Calculated properties

According to r2SCAN+rVV10, Rb2BiNpSe4 (space group P2/m) has an energy above hull of 0.0 meV/atom, a cohesive energy of 3.85 eV/atom, a density of 6.07 g/cm³ and a formation energy with spin-orbit coupling of -1.290 eV/atom.

At the r2SCAN+rVV10 level, SrSmInBr6 (space group P-31c) (remark: 4f levels left out) shows an energy above hull of 64 meV/atom and a density of 4.10 g/cm³.

At the r²SCAN level, Mg2HfZrN4 (space group P2/m) shows an energy above hull of 13 meV/atom, a cohesive energy of 5.96 eV/atom, a density of 6.85 g/cm³ and a formation energy with spin-orbit coupling of -1.631 eV/atom.

At the r2SCAN+rVV10 level, Rb2LiScCl6 (space group Fm-3m) shows an energy above hull of 0.0 meV/atom, a cohesive energy of 3.96 eV/atom and a density of 2.89 g/cm³.

According to r2SCAN+rVV10, CsZnPS4 (space group P2_1/m) has an energy above hull of 52 meV/atom, a cohesive energy of 3.45 eV/atom and a density of 3.18 g/cm³.

According to r2SCAN+rVV10, NaScSnCl6 (space group P-31c) has an energy above hull of 29 meV/atom, a cohesive energy of 3.83 eV/atom, a density of 2.84 g/cm³ and a formation energy with spin-orbit coupling of -1.969 eV/atom.

According to r²SCAN, RbTlCaF4 (space group I4mm) has an energy above hull of 42 meV/atom, a cohesive energy of 4.36 eV/atom, a density of 4.97 g/cm³ and a formation energy with spin-orbit coupling of -3.127 eV/atom.

At the r2SCAN+U level, KCe2Cl4F3 (space group Cmmm) shows an energy above hull of 60 meV/atom and a density of 3.27 g/cm³.

At the r2SCAN+U level, Na2Ni(PO4)F (space group P2_1/c) shows an energy above hull of 0.0 meV/atom and a density of 3.53 g/cm³.

According to r²SCAN, Ca3Ta2O8 (space group Cmce) has an energy above hull of 95 meV/atom, a cohesive energy of 6.69 eV/atom, a density of 5.13 g/cm³ and a formation energy with spin-orbit coupling of -3.240 eV/atom.

According to r²SCAN, Zn3(PO4)2·H2O (space group P2_1/c) has an energy above hull of 0.0 meV/atom, a cohesive energy of 4.53 eV/atom and a density of 3.81 g/cm³.

At the r2SCAN+rVV10 level, Cs2LaCeS4 (space group P-3m1) shows an energy above hull of 1 meV/atom, a cohesive energy of 4.97 eV/atom and a density of 4.39 g/cm³.

At the r²SCAN level, Ra2CuWO6 (space group I4/mmm) shows an energy above hull of 29 meV/atom, a cohesive energy of 5.60 eV/atom, a density of 9.29 g/cm³ and a formation energy with spin-orbit coupling of -2.407 eV/atom.

At the r²SCAN level, La4SiSb (space group C2/c) shows an energy above hull of 93 meV/atom, a cohesive energy of 4.58 eV/atom, a density of 6.20 g/cm³ and a formation energy with spin-orbit coupling of -0.760 eV/atom.

At the r2SCAN+rVV10 level, Rb3Pa2Se5Cl2 (space group I4/mmm) shows an energy above hull of 85 meV/atom, a cohesive energy of 4.47 eV/atom, a density of 4.71 g/cm³ and a formation energy with spin-orbit coupling of -1.783 eV/atom.

According to r2SCAN+rVV10, RbScSnCl6 (space group P312) has an energy above hull of 44 meV/atom, a cohesive energy of 3.85 eV/atom, a density of 2.68 g/cm³ and a formation energy with spin-orbit coupling of -2.024 eV/atom.